Calculated properties

r2SCAN+DMFT at 600 K gives tetragonal YBi2Cu2O4Se2 (I4/mmm, no. 139) (double counting: following, kelvin: 600) a magnetic ions' share of the states at the poorer edge of the gap by DMFT, taken as 0 if there is no gap or a wide band sets it of 0.00 %. PBEsol+DMFT at 600 K with a fixed double counting predicts that orthorhombic Zr6MnRu3Al2O2 (Imm2, no. 44) has a magnetic ions' share of the states at the poorer edge of the gap by DMFT, taken as 0 if there is no gap or a wide band sets it of 0.00 %. r2SCAN+DMFT at 600 K gives tetragonal MgNiSnO4 (P4122, no. 91) (double counting: following, bands: r2scan, kelvin: 600) a magnetic ions' share of the states at the poorer edge of the gap by DMFT, taken as 0 if there is no gap or a wide band sets it of 0.00 %. r2SCAN+DMFT at 600 K with J = 0 eV and a fixed double counting gives hexagonal TiCd2 (P6/mmm, no. 191) (j: 0.0, double counting: fixed, bands: r2scan, kelvin: 600) a magnetic ions' share of the states at the poorer edge of the gap by DMFT, taken as 0 if there is no gap or a wide band sets it of 0.00 %. PBEsol+DMFT at 600 K with a fixed double counting gives Rh2FeGe (I4/mmm) a magnetic ions' share of the states at the poorer edge of the gap by DMFT, taken as 0 if there is no gap or a wide band sets it of 0.00 % and a mean lasting moment of the Fe atoms by DMFT of 2.80 μB. r2SCAN+DMFT at 600 K with a fixed double counting predicts that monoclinic FeNiAs2 (P21/m, no. 11) (double counting: fixed, bands: r2scan, kelvin: 600) has a magnetic ions' share of the states at the poorer edge of the gap by DMFT, taken as 0 if there is no gap or a wide band sets it of 0.00 %. PBEsol+DMFT at 600 K with U = 4.8 eV predicts that Ba3Sc2V2As2O5 (I4/mmm) (u: 4.8, double counting: following, bands: pbesol, kelvin: 600) has a magnetic ions' share of the states at the poorer edge of the gap by DMFT, taken as 0 if there is no gap or a wide band sets it of 0.00 %. r2SCAN+DMFT at 600 K with a fixed double counting predicts that rhombohedral Fe3Ru4Al8 (R-3m, no. 166) (double counting: fixed, bands: r2scan, kelvin: 600) has a magnetic ions' share of the states at the poorer edge of the gap by DMFT, taken as 0 if there is no gap or a wide band sets it of 0.00 %. r2SCAN+DMFT at 600 K with a fixed double counting predicts that rhombohedral LiCoNi4Ga2 (R-3m, no. 166) (double counting: fixed, bands: r2scan, kelvin: 600) has a magnetic ions' share of the states at the poorer edge of the gap by DMFT, taken as 0 if there is no gap or a wide band sets it of 0.00 %. r2SCAN+DMFT at 600 K with a fixed double counting predicts that hexagonal ScHfFe6 (P-6m2, no. 187) (double counting: fixed, bands: r2scan, kelvin: 600) has a magnetic ions' share of the states at the poorer edge of the gap by DMFT, taken as 0 if there is no gap or a wide band sets it of 0.00 %. r2SCAN+DMFT at 600 K gives orthorhombic Cu2NiO3 (Pmmn, no. 59) a magnetic ions' share of the states at the poorer edge of the gap by DMFT, taken as 0 if there is no gap or a wide band sets it of 32 %. r2SCAN+DMFT at 600 K with U = 4 eV and a fixed double counting predicts that rhombohedral LaNi8 (R-3m, no. 166) (u: 4.0, double counting: fixed, bands: r2scan, kelvin: 600) has a magnetic ions' share of the states at the poorer edge of the gap by DMFT, taken as 0 if there is no gap or a wide band sets it of 0.00 %. PBEsol+DMFT at 600 K predicts that Ti6SiN4 (P63/mmc) (double counting: following, bands: pbesol, kelvin: 600) has a magnetic ions' share of the states at the poorer edge of the gap by DMFT, taken as 0 if there is no gap or a wide band sets it of 0.00 %. PBEsol+DMFT at 600 K with a fixed double counting gives tetragonal Sc3VO (P4/mmm, no. 123) a magnetic ions' share of the states at the poorer edge of the gap by DMFT, taken as 0 if there is no gap or a wide band sets it of 0.00 %. PBEsol+DMFT at 600 K with a fixed double counting gives FeNi2Sn3 (Cmmm) (double counting: fixed, bands: pbesol, kelvin: 600) a magnetic ions' share of the states at the poorer edge of the gap by DMFT, taken as 0 if there is no gap or a wide band sets it of 0.00 %. PBEsol+DMFT at 600 K with a fixed double counting gives tetragonal HfNbFe4Sn2 (P4/mmm, no. 123) (double counting: fixed, bands: pbesol, kelvin: 600) a magnetic ions' share of the states at the poorer edge of the gap by DMFT, taken as 0 if there is no gap or a wide band sets it of 0.00 %. r2SCAN+DMFT at 600 K with a fixed double counting predicts that tetragonal Mn3Fe4 (I4/mmm, no. 139) has a magnetic ions' share of the states at the poorer edge of the gap by DMFT, taken as 0 if there is no gap or a wide band sets it of 0.00 %. PBEsol+DMFT at 600 K with a fixed double counting gives orthorhombic YFe5CoNi3Si4 (Ima2, no. 46) (double counting: fixed, bands: pbesol, kelvin: 600) a magnetic ions' share of the states at the poorer edge of the gap by DMFT, taken as 0 if there is no gap or a wide band sets it of 0.00 %. r2SCAN+DMFT at 600 K with a fixed double counting predicts that orthorhombic Zr3Fe4Sn4 (Pnma, no. 62) has a magnetic ions' share of the states at the poorer edge of the gap by DMFT, taken as 0 if there is no gap or a wide band sets it of 0.00 %. r2SCAN+DMFT at 600 K with a fixed double counting gives hexagonal Ti3Mn3GeSi2 (P-6, no. 174) a magnetic ions' share of the states at the poorer edge of the gap by DMFT, taken as 0 if there is no gap or a wide band sets it of 0.00 %. PBEsol+DMFT at 600 K with a fixed double counting predicts that kappa-phase Zr9Mo4O3 has a magnetic ions' share of the states at the poorer edge of the gap by DMFT, taken as 0 if there is no gap or a wide band sets it of 0.00 %. PBEsol+DMFT at 600 K with a fixed double counting gives orthorhombic ZrMnSi (Pnma, no. 62) (double counting: fixed, kelvin: 600) a magnetic ions' share of the states at the poorer edge of the gap by DMFT, taken as 0 if there is no gap or a wide band sets it of 0.00 % and a mean lasting moment of the Mn atoms by DMFT of 2.30 μB. r2SCAN+DMFT at 600 K with a fixed double counting gives cubic Hf3Mn2GaN (Fd-3m, no. 227) (double counting: fixed, bands: r2scan, kelvin: 600) a magnetic ions' share of the states at the poorer edge of the gap by DMFT, taken as 0 if there is no gap or a wide band sets it of 0.00 %. r2SCAN+DMFT at 600 K gives hexagonal Zr6MnBi2 (P-62m, no. 189) (double counting: following, kelvin: 600) a magnetic ions' share of the states at the poorer edge of the gap by DMFT, taken as 0 if there is no gap or a wide band sets it of 0.00 %. PBEsol+DMFT at 600 K gives monoclinic Nb4Tc2O15 (C2/c, no. 15) (double counting: following, bands: pbesol, kelvin: 600) a magnetic ions' share of the states at the poorer edge of the gap by DMFT, taken as 0 if there is no gap or a wide band sets it of 0.00 %. r2SCAN+DMFT at 600 K with a fixed double counting predicts that tetragonal Mo2CrB2 (P4/mbm, no. 127) (double counting: fixed, bands: r2scan, kelvin: 600) has a magnetic ions' share of the states at the poorer edge of the gap by DMFT, taken as 0 if there is no gap or a wide band sets it of 0.00 %. r2SCAN+DMFT at 300 K with a fixed double counting predicts that monoclinic BaTi2Te4 (C2/m, no. 12) (double counting: fixed, bands: r2scan, kelvin: 300) has a magnetic ions' share of the states at the poorer edge of the gap by DMFT, taken as 0 if there is no gap or a wide band sets it of 0.00 %. PBEsol+DMFT at 600 K predicts that monoclinic Sr4Nb5O15 (C2/m, no. 12) has a magnetic ions' share of the states at the poorer edge of the gap by DMFT, taken as 0 if there is no gap or a wide band sets it of 0.00 %. PBEsol+DMFT at 600 K with a fixed double counting predicts that cubic Li7VAl7Si8 (F-43m, no. 216) (double counting: fixed, bands: pbesol, kelvin: 600) has a magnetic ions' share of the states at the poorer edge of the gap by DMFT, taken as 0 if there is no gap or a wide band sets it of 0.00 %.